DFT results

| compound | symmetry | theory | unit cell volume (Z = 4) [Å³] |
|---|---|---|---|
| ruthenium gallium silicide (Ru<sub>16</sub>GaSi<sub>15</sub>) | Fm-3m | r²SCAN | 1588 |